According to HSE06, cubic perovskite TlNiF$_{3}$ (remark: not the ground state) has a unit cell volume of 70.15 Å³, a number of formula units Z of 1 and a volume per atom of 14.03 Å³.
At the r²SCAN+rVV10 level, Ca3IrCl3 (Pm-3m, #221) shows a cell volume of 176.1 Å³, a number of formula units Z of 1 and a volume per atom of 25.16 Å³.
According to PBEsol, BeZn$_{3}$S$_{3}$Se (#8) has a unit cell volume (16 atoms) of 299.8 Å³ and a volume per atom of 18.74 Å³.
At the PET-OMAD-S (machine-learned potential) level, Na$_{4}$CdTl$_{3}$ (#115) shows a volume of the unit cell (Z = 1) of 200.8 Å³ and a volume per atom of 25.10 Å³.
According to HSE06, MgZn$_{5}$CdS$_{7}$ (#8) has a unit cell volume of 589.4 Å³ and a number of atoms in the cell of 28.
According to PBEsol, CoCuRh4O8 (F-43m, #216) has a conventional cell volume (56 atoms) of 604.5 Å³.
According to r²SCAN+rVV10, ZnInAsTe (R3m) has a cell volume V (hexagonal axes) of 338.2 Å³, a number of formula units Z of 3 and a volume per atom of 28.18 Å³.
At the HSE06 level, AgCu$_{2}$Sn (#38) shows a unit cell volume of 257.8 Å³ and a number of atoms in the cell of 16.
According to PBE, Ge$_{2}$C (#227) has a volume of the conventional unit cell (Z = 16) of 722.7 Å³.
According to r²SCAN+rVV10, Rb$_{2}$UNpSe$_{6}$ (#225) has a unit cell volume of 1277 Å³ and a number of atoms in the cell of 40.
At the PBEsol level, CdCl2 (R-3m) shows a cell volume (hexagonal axes, Z = 3) of 236.9 Å³ and a volume per atom of 26.32 Å³.
At the r²SCAN level, Y$_{2}$ScPd$_{3}$ (#63) shows a unit-cell volume of 504.2 Å³ and a number of atoms in the cell of 24.
At the GAM level, LaFeRhSi$_{2}$ (#22) shows a unit cell volume (20 atoms) of 322.8 Å³.
According to PBE, MnO (#12) has a cell volume (20 atoms) of 211.8 Å³.
At the PBEsol level, Ca2AuN (Cmcm, #63) shows a cell volume V of 306.0 Å³ and a number of atoms in the cell of 16.
At the r²SCAN level, Na3Tl3Pb2F10 (C2/m) shows a unit cell volume of 592.6 Å³, a number of atoms in the cell of 36 and a volume per atom of 16.46 Å³.
According to HSE06, CuInGeTe3Se (P1) has a conventional cell volume of 208.8 Å³ and a number of formula units Z of 1.
According to SevenNet-l3i5 (machine-learned potential), Na$_{7}$Ag$_{5}$Sb$_{4}$O$_{16}$ (#3) has a cell volume V of 441.7 Å³ and a number of atoms in the cell of 32.
According to r²SCAN+D3(BJ), Y$_{2}$GeCl$_{2}$ (#12) has a unit cell volume of 262.2 Å³ and a number of formula units Z of 2.
According to GFN1-xTB (tight binding), InB$_{4}$N$_{5}$ (#44) (remark: doubtful: it relaxed to a cell whose proportions differ from the given one's by over 8%) has a volume of the unit cell of 156.2 Å³ and a number of formula units Z of 2.
According to PBEsol, LiAlMn$_{4}$Se$_{8}$ (#216) (remark: not the ground state) has a unit-cell volume (Z = 4) of 1130 Å³ and a volume per atom of 20.18 Å³.
According to LDA, Pt$_{2}$Ni$_{2}$SiGe$_{3}$ (#6) has a unit cell volume of 114.0 Å³ and a number of formula units Z of 1.
According to PET-OMat-S (machine-learned potential), Hg7STe6 (I-4m2) has a conventional cell volume (Z = 2) of 992.3 Å³.
According to r²SCAN, Ca$_{3}$Sn$_{2}$ (#127) has a volume of the unit cell of 315.0 Å³ and a number of formula units Z of 2.